First-principles data

When YSc2Al2N5 (space group I4/mmm) is calculated with PET-OMat-S (machine-learned potential), the volume of the unit cell (20 atoms) is 226.2 Å³.
We ran r²SCAN on CaPtAl (space group Pnma) and found that its volume of the unit cell is 238.8 Å³, its number of atoms in the cell is 12 and its volume per atom is 19.90 Å³.
When Lu5Cu4Al (space group P4/mmm) is calculated with GGA-PBEsol, the volume of the unit cell (10 atoms) is 190.7 Å³.
When CdGa10O16 (space group R3m) is calculated with r²SCAN, the volume of the unit cell (hexagonal axes, Z = 3) is 869.1 Å³.
When Ga3AlN3P (space group P3m1) is calculated with r²SCAN, the volume of the unit cell is 105.9 Å³, the number of formula units Z is 1 and the volume per atom is 13.24 Å³.
When Cr3NbHf2N6 (space group P3m1) is calculated with PET-OMat-S (machine-learned potential), the volume of the unit cell is 121.9 Å³ and the number of atoms in the cell is 12.
We ran GGA-PBEsol on MgAl4As4Se (space group R3m) and found that its volume of the unit cell (hexagonal axes) is 703.3 Å³ and its number of atoms in the cell is 30.
When P-aurous bromide is calculated with PBE+D3, the volume of the unit cell (8 atoms) is 220.5 Å³ and the volume per atom is 27.56 Å³.